Simulation summary

r2SCAN+rVV10 gives Ca₄SbBr₅ [C2/m] a calculated least direct gap of 1.61 eV and a calculated band gap with spin-orbit coupling of 1.53 eV.